First-principles data

According to PBEsol, RbO2Cl [Cmcm] has a unit cell volume (16 atoms) of 319.2 Å³.
According to r2SCAN, BaRhPuO6 [P-31c] has a volume of the conventional unit cell of 285.8 Å³, a number of formula units Z of 2 and a volume per atom of 15.88 Å³.
According to r2SCAN, InIrSe3 [P3] has a unit cell volume (10 atoms) of 238.9 Å³.
At the MACE-MPA-0 (machine-learned potential) level, Ti2VB6 [P6/mmm] shows a volume of the conventional unit cell (9 atoms) of 74.68 Å³.
According to MS1, ZnAlGaSe2S2 [P222] has a unit cell volume (Z = 2) of 316.8 Å³.
At the vdW-DF2 level, C15 CaAl2 [Fd-3m] shows a unit-cell volume of 525.1 Å³ and a number of atoms in the cell of 24.
At the PBE level, Ga2PSb [Pmn2_1] shows a unit cell volume of 200.7 Å³ and a number of formula units Z of 2.
According to r2SCAN, CaMg2N2 [P-3m1] has a cell volume V (Z = 1) of 65.39 Å³.